DFT results

Compound  Symmetry  Case  measured  Functional  Result
tetragonal ReOs2Sn3As4  I4/mmm  element: Sn  -  a learned potential, harmonic, at constant volume, on a structure that the potential relaxed and DFT didn't  harmonic heat capacity at 298 K by a learned potential 235 J/(mol K)
wurtzite GaP  P63mc  -  GaP (cubic, F-43m): standard entropy 51 J/(mol K)  DFT-PBEsol  entropy at 298.15 K 52.84 J/(mol K)
hexagonal SrPd3Zn2  P6/mmm  at: L  -  PBEsol, harmonic, at constant volume  harmonic heat capacity at 298 K by PBEsol 143.4 J/(mol K)
Cu3Ni  P-6m2  -  -  PET-OMAD-S (machine-learned potential)  entropy at 298.15 K 121.84 J/(mol K)